Computed values

| Formula | Symmetry | Method | Result |
|---|---|---|---|
| ZnV3O8 | Iba2 | r2SCAN+U | Λ_50 (r2SCAN+U phonon BTE, 300 K) 18.9 nm; r2SCAN+U BTE 4ph share of heat-carrying phonon scattering at T = 300 K 18.2 % |
| MgV2(AsO4)2F2 | P1 | r2SCAN+U | Λ_50 (r2SCAN+U phonon BTE, 300 K) 5.4 nm; r2SCAN+U BTE 4ph share of heat-carrying phonon scattering at T = 300 K 24.4 % |
| murdochite-type Ni6MnO8 | Fm-3m | r2SCAN+U | Λ_50 (r2SCAN+U phonon BTE, 300 K) 121.8 nm; r2SCAN+U BTE 4ph share of heat-carrying phonon scattering at T = 300 K 5.0 %; r2SCAN+U isotope effect P = κ_pure/κ_nat − 1 on the lattice thermal conductivity at 300 K 1.8 % |
| Ti2VO4 | Fdd2 | r2SCAN+U | Λ_50 (r2SCAN+U phonon BTE, 300 K) 40.4 nm; r2SCAN+U BTE 4ph share of heat-carrying phonon scattering at T = 300 K 2.8 %; r2SCAN+U isotope effect P = κ_pure/κ_nat − 1 on the lattice thermal conductivity at 300 K 0.6 % |
| MgNiO2 | P42/mmc | r2SCAN+U | Λ_50 (r2SCAN+U phonon BTE, 300 K) 384.0 nm; r2SCAN+U BTE 4ph share of heat-carrying phonon scattering at T = 300 K 4.3 % |